Computed values

Formula & Space group & Case & Functional & Remark & Result \\
\hline
BaCF & C2/m & - & r²SCAN & - & minimum optical phonon frequency ω_min at the Γ point (imaginary modes negative) 57.52 cm^-1; orientationally averaged electronic relative permittivity εr,∞ 2.791; long-wavelength refractive index n∞ averaged over polarisation directions 1.671 \\
Cd5S4Te & P3m1 & - & MACE-MPA-0 (machine-learned potential) & - & minimum optical phonon frequency ω_min at the Γ point (imaginary modes negative) 14.19 cm^-1 \\
Al2AsSb & R3m & - & r²SCAN & - & minimum optical phonon frequency ω_min at the Γ point (imaginary modes negative) 64.66 cm^-1; directionally averaged lattice thermal conductivity κL at 300 K 47.25 W/mK; phonon thermal conductivity perpendicular to the c-axis at 300 K 51.03 W/mK; c-axis lattice thermal conductivity at 300 K 39.68 W/mK; lattice thermal conductivity (κxx + κyy + κzz)/3 at 300 K with one isotope per element 48.39 W/mK \\
MnFePtNi5 & Amm2 & - & PBEsol & - & minimum optical phonon frequency ω_min at the Γ point (imaginary modes negative) 127.8 cm^-1 \\
KCaI2Br & P1 & - & r²SCAN & - & minimum optical phonon frequency ω_min at the Γ point (imaginary modes negative) 32.39 cm^-1; orientationally averaged electronic relative permittivity εr,∞ 2.889; long-wavelength refractive index n∞ averaged over polarisation directions 1.700 \\
YScGe & I4/mmm & - & PET-OMat-S (machine-learned potential) & - & minimum optical phonon frequency ω_min at the Γ point (imaginary modes negative) 94.18 cm^-1 \\
ytterbium oxyselenide (Yb2O2Se) & P-3m1 & - & MACE-MPA-0 (machine-learned potential) & doubtful: it relaxed to a cell whose proportions differ from the given one's by over 8% & minimum optical phonon frequency ω_min at the Γ point (imaginary modes negative) 23.53 cm^-1 \\
Hf2ZrCN2 & P3m1 & +3% uniaxial strain along [11-20] & PBEsol & - & minimum optical phonon frequency ω_min at the Γ point (imaginary modes negative) 94.18 cm^-1 \\
In3AlSbP3 & Pmm2 & - & PBEsol & - & minimum optical phonon frequency ω_min at the Γ point (imaginary modes negative) 59.03 cm^-1 \\
Cu2CdSiSeTe3 & Cm & - & SevenNet-l3i5 (machine-learned potential) & - & minimum optical phonon frequency ω_min at the Γ point (imaginary modes negative) 44.49 cm^-1 \\
Cs3ClI2 & P-3m1 & - & PBEsol & - & minimum optical phonon frequency ω_min at the Γ point (imaginary modes negative) 34.03 cm^-1; orientationally averaged electronic relative permittivity εr,∞ 2.792; long-wavelength refractive index n∞ averaged over polarisation directions 1.671; birefringence Δn (ne − no) 0.001 \\
polonium dioxide (PoO2) & Fm-3m & +2% biaxial strain in the (001) plane & r²SCAN & - & minimum optical phonon frequency ω_min at the Γ point (imaginary modes negative) -77.09 cm^-1 \\